{"formula": "hexagonal SnCuLa", "sg": "P6_3/mmc, no. 194", "xc": "DFT-r2SCAN", "λ_ep": 0.11, "percentage of the electron-phonon coupling constant λ from the three lowest branches [%]": 18, "critical temperature for superconductivity [K]": 0.00, "T_c (anisotropic) [K]": 0.00, "electronic specific heat coefficient γ including electron-phonon enhancement [mJ/(K² mol of formula units)]": 1.2, "Fermi-level density of states g(E_F) summed over spin [per eV per atom]": 0.16}
{"formula": "Sc2Zn5Al", "sg": "Amm2", "xc": "DFT-r2SCAN", "λ_ep": 0.40, "percentage of the electron-phonon coupling constant λ from the three lowest branches [%]": 28, "critical temperature for superconductivity [K]": 0.26, "T_c (anisotropic) [K]": 0.32, "T_c^McMillan [K]": 0.32, "Allen–Dynes T_c [K]": 0.33}
{"formula": "FeB-type HfSi", "sg": "Pnma, no. 62", "xc": "PBEsol with spin–orbit coupling", "λ_ep": 0.13, "percentage of the electron-phonon coupling constant λ from the three lowest branches [%]": 16, "critical temperature for superconductivity [K]": 0.00, "T_c (anisotropic) [K]": 0.00, "electronic specific heat coefficient γ including electron-phonon enhancement [mJ/(K² mol of formula units)]": 0.97, "Fermi-level density of states g(E_F) summed over spin [per eV per atom]": 0.18}
{"formula": "cubic AgPtMg2", "sg": "Fm-3m, no. 225", "xc": "DFT-r2SCAN", "λ_ep": 0.25, "percentage of the electron-phonon coupling constant λ from the three lowest branches [%]": 52, "critical temperature for superconductivity [K]": 0.00, "T_c (anisotropic) [K]": 0.00, "electronic specific heat coefficient γ including electron-phonon enhancement [mJ/(K² mol of formula units)]": 3.5, "Fermi-level density of states g(E_F) summed over spin [per eV per atom]": 0.30}
{"formula": "hexagonal SnAuY", "sg": "P6_3mc, no. 186", "xc": "DFT-r2SCAN", "λ_ep": 0.11, "percentage of the electron-phonon coupling constant λ from the three lowest branches [%]": 28, "critical temperature for superconductivity [K]": 0.00, "T_c (anisotropic) [K]": 0.00, "electronic specific heat coefficient γ including electron-phonon enhancement [mJ/(K² mol of formula units)]": 1.0, "Fermi-level density of states g(E_F) summed over spin [per eV per atom]": 0.13}
{"formula": "hexagonal Ga2Ni3Ca", "sg": "P6/mmm, no. 191", "xc": "DFT-r2SCAN", "λ_ep": 0.23, "percentage of the electron-phonon coupling constant λ from the three lowest branches [%]": 39, "critical temperature for superconductivity [K]": 0.00, "T_c (anisotropic) [K]": 0.00, "electronic specific heat coefficient γ including electron-phonon enhancement [mJ/(K² mol of formula units)]": 5.0, "Fermi-level density of states g(E_F) summed over spin [per eV per atom]": 0.29}
{"formula": "LiSr4Tm3Se8", "sg": "R-3m", "xc": "DFT-r2SCAN", "λ_ep": 0.22, "percentage of the electron-phonon coupling constant λ from the three lowest branches [%]": 6, "critical temperature for superconductivity with the 4f electrons treated as nonmagnetic [K]": 0.00, "T_c (anisotropic gap, no 4f moments) [K]": 0.00, "electronic specific heat coefficient γ including electron-phonon enhancement [mJ/(K² mol of formula units)]": 10, "Fermi-level density of states g(E_F) summed over spin [per eV per atom]": 0.23}
{"formula": "ThCo", "sg": "Cmcm", "xc": "DFT-r2SCAN", "λ_ep": 0.47, "percentage of the electron-phonon coupling constant λ from the three lowest branches [%]": 48, "critical temperature for superconductivity [K]": 0.48, "T_c (anisotropic) [K]": 0.55, "T_c^McMillan [K]": 0.56, "Allen–Dynes T_c [K]": 0.57}
{"formula": "tetragonal Al5Ni2Zr", "sg": "I4/mmm, no. 139", "xc": "DFT-r2SCAN", "λ_ep": 0.21, "percentage of the electron-phonon coupling constant λ from the three lowest branches [%]": 29, "critical temperature for superconductivity [K]": 0.00, "T_c (anisotropic) [K]": 0.00, "electronic specific heat coefficient γ including electron-phonon enhancement [mJ/(K² mol of formula units)]": 6.6, "Fermi-level density of states g(E_F) summed over spin [per eV per atom]": 0.29}
{"formula": "hexagonal NiHo2As2", "sg": "P6_3/mmc, no. 194", "xc": "DFT-r2SCAN", "λ_ep": 0.24, "percentage of the electron-phonon coupling constant λ from the three lowest branches [%]": 27, "critical temperature for superconductivity with the 4f electrons treated as nonmagnetic [K]": 0.00, "T_c (anisotropic gap, no 4f moments) [K]": 0.00, "electronic specific heat coefficient γ including electron-phonon enhancement [mJ/(K² mol of formula units)]": 3.0, "Fermi-level density of states g(E_F) summed over spin [per eV per atom]": 0.20}
{"formula": "orthorhombic CuSrBaGeSi2", "sg": "Fmmm, no. 69", "xc": "DFT-r2SCAN", "λ_ep": 0.15, "percentage of the electron-phonon coupling constant λ from the three lowest branches [%]": 8, "critical temperature for superconductivity [K]": 0.00, "T_c (anisotropic) [K]": 0.00, "electronic specific heat coefficient γ including electron-phonon enhancement [mJ/(K² mol of formula units)]": 2.3, "Fermi-level density of states g(E_F) summed over spin [per eV per atom]": 0.14}
{"formula": "ullmannite-type PdSbS", "sg": "P213", "xc": "DFT-r2SCAN", "λ_ep": 0.28, "percentage of the electron-phonon coupling constant λ from the three lowest branches [%]": 11, "critical temperature for superconductivity [K]": 0.00, "T_c (anisotropic) [K]": 0.00, "electronic specific heat coefficient γ including electron-phonon enhancement [mJ/(K² mol of formula units)]": 3.0, "Fermi-level density of states g(E_F) summed over spin [per eV per atom]": 0.33}
{"formula": "Gd2Co2Al", "sg": "Immm", "xc": "DFT-PBEsol", "spin-resolved e-ph coupling parameter λ (minority spin)": 0.50, "λ_tr (minority spin)": 0.47}
{"formula": "L12 Pt3Sc", "sg": "Pm-3m, no. 221", "xc": "PBEsol with spin–orbit coupling", "λ_ep": 0.30, "percentage of the electron-phonon coupling constant λ from the three lowest branches [%]": 41, "critical temperature for superconductivity [K]": 0.00, "T_c (anisotropic) [K]": 0.00, "electronic specific heat coefficient γ including electron-phonon enhancement [mJ/(K² mol of formula units)]": 9.1, "Fermi-level density of states g(E_F) summed over spin [per eV per atom]": 0.75}
{"formula": "tetragonal Sn2Rh2Ba", "sg": "I4/mmm, no. 139", "xc": "DFT-r2SCAN", "λ_ep": 0.25, "percentage of the electron-phonon coupling constant λ from the three lowest branches [%]": 50, "critical temperature for superconductivity [K]": 0.00, "T_c (anisotropic) [K]": 0.00, "electronic specific heat coefficient γ including electron-phonon enhancement [mJ/(K² mol of formula units)]": 4.6, "Fermi-level density of states g(E_F) summed over spin [per eV per atom]": 0.31}
{"formula": "Y5SiS4", "sg": "I4/m", "xc": "DFT-r2SCAN", "λ_ep": 0.35, "percentage of the electron-phonon coupling constant λ from the three lowest branches [%]": 10, "critical temperature for superconductivity [K]": 0.12, "T_c (anisotropic) [K]": 0.14, "T_c^McMillan [K]": 0.14, "Allen–Dynes T_c [K]": 0.14}
{"formula": "SrIr2In2", "sg": "I4/mmm", "xc": "PBEsol with spin–orbit coupling", "λ_ep": 0.30, "percentage of the electron-phonon coupling constant λ from the three lowest branches [%]": 54, "critical temperature for superconductivity [K]": 0.00, "T_c (anisotropic) [K]": 0.00, "electronic specific heat coefficient γ including electron-phonon enhancement [mJ/(K² mol of formula units)]": 6.4, "Fermi-level density of states g(E_F) summed over spin [per eV per atom]": 0.42}
{"formula": "monoclinic Sc6SiSe5", "sg": "C2/m, no. 12", "xc": "DFT-r2SCAN", "λ_ep": 0.30, "percentage of the electron-phonon coupling constant λ from the three lowest branches [%]": 12, "critical temperature for superconductivity [K]": 0.00, "T_c (anisotropic) [K]": 0.00, "electronic specific heat coefficient γ including electron-phonon enhancement [mJ/(K² mol of formula units)]": 19, "Fermi-level density of states g(E_F) summed over spin [per eV per atom]": 0.51}
{"formula": "tetragonal InPd2Dy2", "sg": "P4/mbm, no. 127", "xc": "DFT-r2SCAN", "λ_ep": 0.39, "percentage of the electron-phonon coupling constant λ from the three lowest branches [%]": 21, "critical temperature for superconductivity with the 4f electrons treated as nonmagnetic [K]": 0.13, "T_c (anisotropic gap, no 4f moments) [K]": 0.21, "McMillan T_c neglecting 4f magnetic moments [K]": 0.15, "superconducting T_c^AD with 4f magnetism ignored [K]": 0.15}
{"formula": "orthorhombic AlYC", "sg": "Cmcm, no. 63", "xc": "DFT-r2SCAN", "λ_ep": 0.18, "percentage of the electron-phonon coupling constant λ from the three lowest branches [%]": 24, "critical temperature for superconductivity [K]": 0.00, "T_c (anisotropic) [K]": 0.00, "electronic specific heat coefficient γ including electron-phonon enhancement [mJ/(K² mol of formula units)]": 1.0, "Fermi-level density of states g(E_F) summed over spin [per eV per atom]": 0.12}
{"formula": "cubic Ni7Co", "sg": "Fm-3m, no. 225", "xc": "DFT-PBEsol", "spin-resolved e-ph coupling parameter λ (minority spin)": 0.37, "λ_tr (minority spin)": 0.41}
{"formula": "CaLaPt2", "sg": "Amm2", "xc": "PBEsol with spin–orbit coupling", "λ_ep": 0.28, "percentage of the electron-phonon coupling constant λ from the three lowest branches [%]": 35, "critical temperature for superconductivity [K]": 0.00, "T_c (anisotropic) [K]": 0.00, "electronic specific heat coefficient γ including electron-phonon enhancement [mJ/(K² mol of formula units)]": 6.3, "Fermi-level density of states g(E_F) summed over spin [per eV per atom]": 0.52}
{"formula": "tetragonal Ta2Te", "sg": "P4/nmm, no. 129", "xc": "PBEsol with spin–orbit coupling", "λ_ep": 0.63, "percentage of the electron-phonon coupling constant λ from the three lowest branches [%]": 39, "critical temperature for superconductivity [K]": 2.4, "T_c (anisotropic) [K]": 2.7, "T_c^McMillan [K]": 2.7, "Allen–Dynes T_c [K]": 2.8}
{"formula": "orthorhombic CuLaCaSi3", "sg": "Fmmm, no. 69", "xc": "DFT-r2SCAN", "λ_ep": 0.41, "percentage of the electron-phonon coupling constant λ from the three lowest branches [%]": 7, "critical temperature for superconductivity [K]": 0.45, "T_c (anisotropic) [K]": 0.53, "T_c^McMillan [K]": 0.51, "Allen–Dynes T_c [K]": 0.51}